{"compound": "ZrSiSe(001)/perovskite CaSnO3(010) junction", "method": "r2SCAN+rVV10", "remark": "this method failed a lab check: work of separation", "ideal work of separation [J/m^2]": 0.44}
{"compound": "YFe2Al2C", "space_group": "P4/mmm", "method": "DFT-LDA", "density of states within about 0.4 eV of the Fermi energy [states/eV per atom]": 0.594}